Computed values

As measured, K2Hg3Sn2S8 (Aea2) has a band gap of 2.4 eV (α, orthorhombic).
Q: What does HSE give for alpha-K<sub>2</sub>Hg<sub>3</sub>Sn<sub>2</sub>S<sub>8</sub>?
A: The calculated bandgap energy is 2.14 eV.